Simulation summary

Compound, Space group, System, Theory, Calculated photodiode Eg [eV]
GaSbS4, I-4, "wavelength: 355, thickness: 2000, diameter: 80, bias: 5, gap: HSE06, bands: semilocal", "HSE06, with r2SCAN's spin-orbit correction", 2.79